Simulation summary

Compound & Space group & Method & Result \\
\hline
InSb2S4I & C2/m & r2SCAN meta-GGA & unit-cell volume (16 atoms) 426.7 Å³ \\
NaLi$_{2}$Bi$_{3}$S$_{6}$ & No. 12 & DFT (PBE) & unit-cell volume (24 atoms) 545.3 Å³; volume per atom 22.72 Å³ \\
LaTeF & No. 194 & r2SCAN+rVV10 & unit-cell volume 144.0 Å³; number of atoms in the cell 6 \\
ordered Sn$_{0.5}$Ge$_{0.25}$Si$_{0.25}$O$_{2}$ & No. 2 & MACE-MPA-0+D3(BJ) (machine-learned potential) & unit-cell volume 124.9 Å³; number of atoms in the cell 12 \\
Cs$_{4}$MoO$_{4}$(O$_{2}$) & No. 5 & r2SCAN meta-GGA & unit-cell volume (22 atoms) 562.1 Å³; volume per atom 25.55 Å³ \\
VAl$_{2}$ & No. 191 & r2SCAN meta-GGA & unit-cell volume 43.41 Å³; number of atoms in the cell 3; volume per atom 14.47 Å³ \\
ZrO$_{2}$ & No. 125 & HSE06 hybrid DFT & unit-cell volume 132.5 Å³; number of atoms in the cell 12; volume per atom 11.04 Å³ \\
LiIn & Pm-3m & DFT (PBEsol) & unit-cell volume 37.28 Å³; number of formula units Z 1 \\
NaHgMnF$_{6}$ & No. 4 & r2SCAN+U+rVV10 & unit-cell volume 230.6 Å³; number of formula units Z 2 \\
Hf2Mo2C3 & C2/m & r2SCAN meta-GGA & unit-cell volume 178.1 Å³; number of formula units Z 2; volume per atom 12.72 Å³ \\
K$_{2}$Cu$_{8}$S$_{7}$ & No. 119 & r2SCAN meta-GGA & unit-cell volume 606.2 Å³; number of atoms in the cell 34 \\
Nb$_{2}$VAu & No. 40 & SevenNet-0 (machine-learned potential) & unit-cell volume (Z = 4) 275.2 Å³; volume per atom 17.20 Å³ \\
Ti$_{3}$InB$_{4}$ & No. 187 & DFT (PBE) & unit-cell volume 90.64 Å³; number of formula units Z 1 \\
Zn$_{2}$Ag$_{3}$In$_{3}$ & No. 187 & PET-MAD-S 1.6 (machine-learned potential) & unit-cell volume 153.3 Å³; number of atoms in the cell 8 \\
LaAuZn2Si & Imm2 & r2SCAN meta-GGA & unit-cell volume (10 atoms) 193.4 Å³ \\
NbN & No. 186 & DFT (PBE) & unit-cell volume 52.59 Å³; number of formula units Z 2; volume per atom 13.15 Å³ \\
CuGaO$_{2}$ & No. 63 & r2SCAN meta-GGA & unit-cell volume (16 atoms) 175.5 Å³ \\
Hg$_{2}$Nb$_{2}$O$_{7}$ & No. 227 & r2SCAN meta-GGA & unit-cell volume 1152 Å³; number of atoms in the cell 88 \\
BaCu$_{4}$VO(PO$_{4}$)$_{4}$ & No. 90 & r2SCAN+U+rVV10 & unit-cell volume 645.8 Å³; number of formula units Z 2; volume per atom 11.96 Å³ \\
LiV(PO4)(OH) & P-1 & r2SCAN meta-GGA & unit-cell volume (Z = 2) 174.8 Å³ \\
ReAlSi & No. 72 & r2SCAN+rVV10 & unit-cell volume (Z = 8) 321.4 Å³ \\
UO2Cl & Cmcm & r2SCAN meta-GGA & unit-cell volume (16 atoms) 319.7 Å³ \\
SO$_{2}$ & No. 41 & r2SCAN+D3(BJ) & unit-cell volume (12 atoms) 202.5 Å³ \\
Zr$_{3}$PdZn$_{2}$ & No. 123 & DFT (PBEsol) & unit-cell volume 107.4 Å³; number of formula units Z 1; volume per atom 17.89 Å³ \\
InGeSbSe4 & R3m & r2SCAN+rVV10 & unit-cell volume (hexagonal axes, Z = 3) 531.0 Å³; volume per atom 25.29 Å³ \\
LuYAl2O6 & P4/mmm & LAK & unit-cell volume (Z = 1) 100.4 Å³ \\
Ca2AgBi & Fm-3m & r2SCAN meta-GGA & unit-cell volume (Z = 4) 445.1 Å³ \\
K2Hg2AsSb & P3m1 & PET-OMat-S (machine-learned potential) & unit-cell volume 204.7 Å³; number of formula units Z 1; volume per atom 34.11 Å³ \\
CsKMnCl$_{4}$Br$_{2}$ & No. 119 & PET-OMat-S (machine-learned potential) & unit-cell volume (Z = 2) 566.0 Å³ \\
La$_{4}$Ti$_{26}$N$_{39}$ & No. 2 & r2SCAN meta-GGA & unit-cell volume (Z = 1) 852.8 Å³ \\
ordered Ga$_{0.75}$Al$_{0.25}$N & No. 156 & r2SCAN meta-GGA & unit-cell volume (8 atoms) 89.41 Å³; volume per atom 11.18 Å³ \\
Cu2Hf2O5 & P-1 & r2SCAN meta-GGA & unit-cell volume (Z = 8) 961.2 Å³; volume per atom 13.35 Å³ \\